Computed values

Task: estimate the r2SCAN meta-GGA result for InAu6Mg (Amm2).
Answer: E_hull 16 meV atom⁻¹, cohesive energy of the solid 3.34 eV per atom, N(E_F) 0.30 per eV per atom, bare Sommerfeld coefficient 5.60 mJ/(mol K²), volumetric mass density 15.37 g/cm3 and energy of formation including the spin-orbit interaction -0.266 eV per atom

Q: What does r2SCAN meta-GGA give for In4Ni4Y3 (Immm)?
A: The E_hull is 98 meV atom⁻¹, the cohesive energy of the solid is 4.11 eV per atom, the N(E_F) is 0.67 per eV per atom, the bare Sommerfeld coefficient is 17.4 mJ/(mol K²) and the volumetric mass density is 7.38 g/cm3.

Q: What does r2SCAN meta-GGA give for PtIrLa (Imma)?
A: The E_hull is 17 meV atom⁻¹, the cohesive energy of the solid is 6.54 eV per atom, the N(E_F) is 0.63 per eV per atom, the bare Sommerfeld coefficient is 4.44 mJ/(mol K²), the volumetric mass density is 15.01 g/cm3 and the energy of formation including the spin-orbit interaction is -0.946 eV per atom.

Task: estimate the r2SCAN meta-GGA result for Rh2VTa5 (P-4m2).
Answer: E_hull 26 meV atom⁻¹, cohesive energy of the solid 7.26 eV per atom, N(E_F) 0.42 per eV per atom, bare Sommerfeld coefficient 8.00 mJ/(mol K²), volumetric mass density 14.69 g/cm3 and energy of formation including the spin-orbit interaction -0.342 eV per atom

Q: What does r2SCAN meta-GGA give for Zn2Sr2O2SeS (P3m1)?
A: The vibrational entropy at 50 K is 26.4 J/(mol K), the vibrational entropy at 100 K is 82.4 J/(mol K), the vibrational entropy at 200 K is 176.8 J/(mol K), the vibrational entropy at 298 K is 244.8 J/(mol K), the vibrational entropy at 600 K is 375.2 J/(mol K) and the vibrational entropy at 1000 K is 475.2 J/(mol K).

Task: estimate the r²SCAN+rVV10 result for Ni2SbTe2 (P63/mmc).
Answer: isochoric molar heat capacity at 50 K 43.0 J/(mol K), isochoric molar heat capacity at 100 K 86.5 J/(mol K), isochoric molar heat capacity at 200 K 112.5 J/(mol K), isochoric molar heat capacity at 298 K 119.0 J/(mol K), isochoric molar heat capacity at 600 K 123.5 J/(mol K) and isochoric molar heat capacity at 1000 K 124.0 J/(mol K)

Task: estimate the r2SCAN meta-GGA result for gallogermanate iodide sodalite (Ga3Na4Ge3O12I).
Answer: vibrational entropy at 50 K 60 J/(mol K), vibrational entropy at 100 K 168 J/(mol K), vibrational entropy at 200 K 373 J/(mol K), vibrational entropy at 298 K 531 J/(mol K), vibrational entropy at 600 K 874 J/(mol K) and vibrational entropy at 1000 K 1152 J/(mol K)

Q: What does r2SCAN meta-GGA give for NiZn (Zn → Ga substitution at 3 of 10 Zn sites)?
A: The relative volume change upon formation from the pure elements is -11.51 %, the formation energy (E_form) is -0.3066 eV/atom and the formation energy relative to competing phases is -0.0089 eV/atom.

Task: estimate the r2SCAN meta-GGA result for ZrMgBi2O6 (R3).
Answer: isochoric molar heat capacity at 50 K 43 J/(mol K), isochoric molar heat capacity at 100 K 94 J/(mol K), isochoric molar heat capacity at 200 K 169 J/(mol K), isochoric molar heat capacity at 298 K 204 J/(mol K), isochoric molar heat capacity at 600 K 236 J/(mol K) and isochoric molar heat capacity at 1000 K 244 J/(mol K)

Q: What does PBEsol+DMFT give for Ir3Ti2La (P4/mmm)?
A: The Sommerfeld coefficient is 3.972 mJ/(mol K²).

Q: What does PBEsol+DMFT give for IrV3N (Pm-3m) (in the unit cell of Fe3IrN)?
A: The Sommerfeld coefficient is 10.240 mJ/(mol K²).

Q: What does r2SCAN meta-GGA give for PtCu3Zn6 (P21/m)?
A: The E_hull is 56 meV atom⁻¹, the cohesive energy of the solid is 2.81 eV per atom, the N(E_F) is 0.25 per eV per atom, the bare Sommerfeld coefficient is 6.0 mJ/(mol K²), the volumetric mass density is 9.82 g/cm3 and the energy of formation including the spin-orbit interaction is -0.180 eV per atom.

Q: What does PBEsol+DMFT give for Sn2Au3Co3 (Pm) (ε_[010] = -2%, uniaxial)?
A: The Sommerfeld coefficient is 40.944 mJ/(mol K²).

Task: estimate the r2SCAN meta-GGA result for GaRhMg3 (Pmmn).
Answer: E_hull 84 meV atom⁻¹, cohesive energy of the solid 3.03 eV per atom, N(E_F) 0.47 per eV per atom, bare Sommerfeld coefficient 5.50 mJ/(mol K²) and volumetric mass density 4.46 g/cm3

Task: estimate the a learned potential, harmonic, at constant volume, without any electrons' part, on a structure that the potential relaxed and DFT didn't result for Pt2SrAs2 (P21/c) (element: Sr).
Answer: constant-volume heat capacity C_V at 298 K (MLIP, harmonic approximation) 120.0 J/(mol K)

Q: What does PET-OMat, harmonic, at constant volume, on a structure that the potential relaxed and DFT didn't give for CrInZn2S5 (P3m1)?
A: The constant-volume heat capacity C_V at 298 K (MLIP, harmonic approximation) is 204.3 J/(mol K).